We ran r²SCAN on Cs2NiCdH6 (Fm-3m, #225) and found that its m*_DOS (electrons) is 8.2 mₑ, its CB effective density of states at 300 K is 5.9e+20 cm^-3, its energy offset of the second conduction band from the first is 0.00 eV, its hole effective mass is 0.40 mₑ, its effective hole mass for density of states calculations is 1.2 mₑ and its VB effective density of states at 300 K is 3.3e+19 cm^-3.
We ran r²SCAN on AgSc5S8 (F-43m, #216) and found that its m*_DOS (electrons) is 1.3 mₑ, its CB effective density of states at 300 K is 3.6e+19 cm^-3, its energy offset of the second conduction band from the first is 0.00 eV, its hole effective mass is 1.6 mₑ, its effective hole mass for density of states calculations is 5.1 mₑ and its VB effective density of states at 300 K is 2.9e+20 cm^-3.
When SrGeS2 (C2/m) is calculated with r²SCAN+rVV10, the m*_DOS (electrons) is 0.40 mₑ, the CB effective density of states at 300 K is 6.3e+18 cm^-3, the energy offset of the second conduction band from the first is 1.63 eV, the hole effective mass is 0.22 mₑ, the effective hole mass for density of states calculations is 0.51 mₑ and the VB effective density of states at 300 K is 9e+18 cm^-3.
We ran r²SCAN+rVV10 on K3Y2SbTe6 (C2/m) and found that its m*_DOS (electrons) is 3.3 mₑ, its CB effective density of states at 300 K is 1.5e+20 cm^-3, its energy offset of the second conduction band from the first is 0.04 eV, its hole effective mass is 1.3 mₑ, its effective hole mass for density of states calculations is 5.0 mₑ and its VB effective density of states at 300 K is 2.8e+20 cm^-3.
When K3ZnFe2F9 (C2) is calculated with r²SCAN+U, the m*_DOS (electrons) is 0.52 mₑ, the CB effective density of states at 300 K is 9.3e+18 cm^-3, the spacing of the two lowest conduction bands in the spin channel of the CBM is 0.46 eV, the effective hole mass for density of states calculations is 36 mₑ, the VB effective density of states at 300 K is 5.5e+21 cm^-3 and the splitting between the top valence band and the next same-spin band is 1.71 eV.
We ran r²SCAN+rVV10 on CuC5NH3I4 (P-1, #2) and found that its m*_DOS (electrons) is 2.9 mₑ, its CB effective density of states at 300 K is 1.3e+20 cm^-3, its energy offset of the second conduction band from the first is 0.58 eV, its hole effective mass is 1.7 mₑ, its effective hole mass for density of states calculations is 3.1 mₑ and its VB effective density of states at 300 K is 1.4e+20 cm^-3.
We ran r²SCAN+U on erbium nickelate perovskite (P21/c, #14) and found that its m*_DOS (electrons) is 3.2 mₑ, its CB effective density of states at 300 K is 1.4e+20 cm^-3, its spacing of the two lowest conduction bands in the spin channel of the CBM is 0.00 eV, its energy offset to the CBM of the other spin channel is 1.31 eV, its hole effective mass is 0.72 mₑ and its effective hole mass for density of states calculations is 0.87 mₑ.
We ran r²SCAN+rVV10 on SrPtBr6 (C2/c, #15) and found that its m*_DOS (electrons) is 2.2 mₑ, its CB effective density of states at 300 K is 8.4e+19 cm^-3, its energy offset of the second conduction band from the first is 0.13 eV, its hole effective mass is 3.6 mₑ, its effective hole mass for density of states calculations is 7.3 mₑ and its VB effective density of states at 300 K is 5e+20 cm^-3.
When LiAgNp2O2Te2 (P-4m2, #115) is calculated with r²SCAN, the m*_DOS (electrons) is 5.9 mₑ, the CB effective density of states at 300 K is 3.6e+20 cm^-3, the spacing of the two lowest conduction bands in the spin channel of the CBM is 0.00 eV, the hole effective mass is 4.0 mₑ, the effective hole mass for density of states calculations is 3.3 mₑ and the VB effective density of states at 300 K is 1.5e+20 cm^-3.
When WP4O12 (C2/c, #15) is calculated with r²SCAN+U, the m*_DOS (electrons) is 19 mₑ, the CB effective density of states at 300 K is 2.1e+21 cm^-3, the spacing of the two lowest conduction bands in the spin channel of the CBM is 0.97 eV, the effective hole mass for density of states calculations is 20 mₑ, the VB effective density of states at 300 K is 2.2e+21 cm^-3 and the splitting between the top valence band and the next same-spin band is 0.16 eV.
We ran r²SCAN+U on KUCl5 (C2/c) and found that its m*_DOS (electrons) is 23 mₑ, its CB effective density of states at 300 K is 2.7e+21 cm^-3, its spacing of the two lowest conduction bands in the spin channel of the CBM is 0.30 eV, its effective hole mass for density of states calculations is 26 mₑ, its VB effective density of states at 300 K is 3.4e+21 cm^-3 and its splitting between the top valence band and the next same-spin band is 0.00 eV.
We ran r²SCAN on ZnSiAsP (Cc, #9) and found that its m*_DOS (electrons) is 0.50 mₑ, its CB effective density of states at 300 K is 8.7e+18 cm^-3, its energy offset of the second conduction band from the first is 0.30 eV, its hole effective mass is 0.36 mₑ, its effective hole mass for density of states calculations is 0.42 mₑ and its VB effective density of states at 300 K is 6.8e+18 cm^-3.
We ran r²SCAN+U on Cr2UO6 (P-31m, #162) and found that its m*_DOS (electrons) is 38 mₑ, its CB effective density of states at 300 K is 6e+21 cm^-3, its spacing of the two lowest conduction bands in the spin channel of the CBM is 0.00 eV, its hole effective mass is 5.1 mₑ, its effective hole mass for density of states calculations is 12 mₑ and its VB effective density of states at 300 K is 1.1e+21 cm^-3.
We ran r²SCAN+rVV10 on C13H10N2O2 (P-1, #2) and found that its m*_DOS (electrons) is 11 mₑ, its CB effective density of states at 300 K is 9.6e+20 cm^-3, its energy offset of the second conduction band from the first is 0.00 eV, its hole effective mass is 3.4 mₑ, its effective hole mass for density of states calculations is 7.4 mₑ and its VB effective density of states at 300 K is 5e+20 cm^-3.
When Ag2HgSCl2 (Cmc21, #36) is calculated with r²SCAN+rVV10, the m*_DOS (electrons) is 0.35 mₑ, the CB effective density of states at 300 K is 5.2e+18 cm^-3, the energy offset of the second conduction band from the first is 0.79 eV, the hole effective mass is 2.3 mₑ, the effective hole mass for density of states calculations is 4.6 mₑ and the VB effective density of states at 300 K is 2.5e+20 cm^-3.
We ran r²SCAN+rVV10 on C23H14O (P-1, #2) and found that its m*_DOS (electrons) is 4.7 mₑ, its CB effective density of states at 300 K is 2.6e+20 cm^-3, its energy offset of the second conduction band from the first is 0.17 eV, its hole effective mass is 11 mₑ, its effective hole mass for density of states calculations is 8.8 mₑ and its VB effective density of states at 300 K is 6.5e+20 cm^-3.
We ran r²SCAN+rVV10 on MgCdSn2P4 (I-4, #82) and found that its m*_DOS (electrons) is 0.13 mₑ, its CB effective density of states at 300 K is 1.2e+18 cm^-3, its energy offset of the second conduction band from the first is 0.48 eV, its hole effective mass is 0.55 mₑ, its effective hole mass for density of states calculations is 0.86 mₑ and its VB effective density of states at 300 K is 2e+19 cm^-3.
When RbLa(CO3)2 (C2/c, #15) is calculated with r²SCAN, the m*_DOS (electrons) is 2.9 mₑ, the CB effective density of states at 300 K is 1.3e+20 cm^-3, the energy offset of the second conduction band from the first is 0.13 eV, the hole effective mass is 6.4 mₑ, the effective hole mass for density of states calculations is 6.8 mₑ and the VB effective density of states at 300 K is 4.5e+20 cm^-3.
When chromous oxide (Cccm, #66) is calculated with r²SCAN+U, the m*_DOS (electrons) is 2.1 mₑ, the CB effective density of states at 300 K is 7.7e+19 cm^-3, the spacing of the two lowest conduction bands in the spin channel of the CBM is 0.00 eV, the hole effective mass is 2.1 mₑ, the effective hole mass for density of states calculations is 2.0 mₑ and the VB effective density of states at 300 K is 7.3e+19 cm^-3.
We ran r²SCAN+rVV10 on C14H16N2O3S (Pc, #7) and found that its m*_DOS (electrons) is 8.0 mₑ, its CB effective density of states at 300 K is 5.6e+20 cm^-3, its energy offset of the second conduction band from the first is 0.00 eV, its hole effective mass is 9.5 mₑ, its effective hole mass for density of states calculations is 8.4 mₑ and its VB effective density of states at 300 K is 6.1e+20 cm^-3.
We ran r²SCAN+U+rVV10 on CoGaBrCl4 (P-1) and found that its m*_DOS (electrons) is 21 mₑ, its CB effective density of states at 300 K is 2.4e+21 cm^-3, its spacing of the two lowest conduction bands in the spin channel of the CBM is 0.00 eV, its hole effective mass is 2.3 mₑ, its effective hole mass for density of states calculations is 4.6 mₑ and its VB effective density of states at 300 K is 2.5e+20 cm^-3.
When NbC2H6SeCl5 (Cmc21, #36) is calculated with r²SCAN+rVV10, the m*_DOS (electrons) is 13 mₑ, the CB effective density of states at 300 K is 1.2e+21 cm^-3, the energy offset of the second conduction band from the first is 0.00 eV, the hole effective mass is 3.3 mₑ, the effective hole mass for density of states calculations is 4.5 mₑ and the VB effective density of states at 300 K is 2.4e+20 cm^-3.
When Rb3Mg2US6 (C2/m, #12) is calculated with r²SCAN+rVV10, the m*_DOS (electrons) is 5.6 mₑ, the CB effective density of states at 300 K is 3.3e+20 cm^-3, the spacing of the two lowest conduction bands in the spin channel of the CBM is 0.01 eV, the energy offset to the CBM of the other spin channel is 0.37 eV, the effective hole mass for density of states calculations is 24 mₑ and the VB effective density of states at 300 K is 2.9e+21 cm^-3.
We ran r²SCAN on NaYb2F7 (Cmm2) and found that its m*_DOS (electrons) is 24 mₑ, its CB effective density of states at 300 K is 2.9e+21 cm^-3, its spacing of the two lowest conduction bands in the spin channel of the CBM is 0.00 eV, its hole effective mass is 16 mₑ, its effective hole mass for density of states calculations is 12 mₑ and its VB effective density of states at 300 K is 1e+21 cm^-3.
We ran r²SCAN+U on lutetium cobalt oxide perovskite (Pnma, #62) and found that its m*_DOS (electrons) is 3.8 mₑ, its CB effective density of states at 300 K is 1.8e+20 cm^-3, its energy offset of the second conduction band from the first is 0.00 eV, its hole effective mass is 6.2 mₑ, its effective hole mass for density of states calculations is 17 mₑ and its VB effective density of states at 300 K is 1.7e+21 cm^-3.
We ran r²SCAN on Cu2ZnF6 (Pnnm) and found that its m*_DOS (electrons) is 29 mₑ, its CB effective density of states at 300 K is 4e+21 cm^-3, its spacing of the two lowest conduction bands in the spin channel of the CBM is 0.00 eV, its hole effective mass is 11 mₑ, its effective hole mass for density of states calculations is 11 mₑ and its VB effective density of states at 300 K is 9.7e+20 cm^-3.
We ran r²SCAN on Rb3KCu2F9 (P-3m1, #164) and found that its m*_DOS (electrons) is 15 mₑ, its CB effective density of states at 300 K is 1.4e+21 cm^-3, its spacing of the two lowest conduction bands in the spin channel of the CBM is 0.10 eV, its hole effective mass is 44 mₑ, its effective hole mass for density of states calculations is 18 mₑ and its VB effective density of states at 300 K is 1.9e+21 cm^-3.
When Sr2ScMoO6 (P21/c, #14) is calculated with r²SCAN+U, the m*_DOS (electrons) is 1.2 mₑ, the CB effective density of states at 300 K is 3.3e+19 cm^-3, the spacing of the two lowest conduction bands in the spin channel of the CBM is 0.00 eV, the energy offset to the CBM of the other spin channel is 0.53 eV, the hole effective mass is 3.5 mₑ and the effective hole mass for density of states calculations is 4.5 mₑ.
We ran r²SCAN+rVV10 on Sr3PdAs2 (Pnma, #62) and found that its m*_DOS (electrons) is 0.57 mₑ, its CB effective density of states at 300 K is 1.1e+19 cm^-3, its energy offset of the second conduction band from the first is 0.00 eV, its hole effective mass is 0.48 mₑ, its effective hole mass for density of states calculations is 1.8 mₑ and its VB effective density of states at 300 K is 5.9e+19 cm^-3.
We ran r²SCAN+rVV10 on BaAgAs (P63/mmc, #194) and found that its m*_DOS (electrons) is 0.13 mₑ, its CB effective density of states at 300 K is 1.2e+18 cm^-3, its energy offset of the second conduction band from the first is 0.05 eV, its hole effective mass is 0.19 mₑ, its effective hole mass for density of states calculations is 0.37 mₑ and its VB effective density of states at 300 K is 5.7e+18 cm^-3.
We ran r²SCAN on dibarium germanate (P21/c, #14) and found that its m*_DOS (electrons) is 0.45 mₑ, its CB effective density of states at 300 K is 7.6e+18 cm^-3, its energy offset of the second conduction band from the first is 0.98 eV, its hole effective mass is 15 mₑ, its effective hole mass for density of states calculations is 9.3 mₑ and its VB effective density of states at 300 K is 7.1e+20 cm^-3.
When dicalcium stannate (Imma, #74) is calculated with r²SCAN, the m*_DOS (electrons) is 0.39 mₑ, the CB effective density of states at 300 K is 6e+18 cm^-3, the energy offset of the second conduction band from the first is 2.23 eV, the hole effective mass is 1.8 mₑ, the effective hole mass for density of states calculations is 1.9 mₑ and the VB effective density of states at 300 K is 6.5e+19 cm^-3.